C6H6NO8PrS [P-1] by r2SCAN+rVV10 → hole mass (at 10° from c) 9.7 m_e, hole mass (at 6° from a) 10 m_e
Ca$_3$Ge$_{0.476}$Pb$_{0.524}$O [Pm$\bar{3}$m, #221], statistically disordered mixed crystal by hybrid DFT (HSE06) → calculated gap bowing 0.03 eV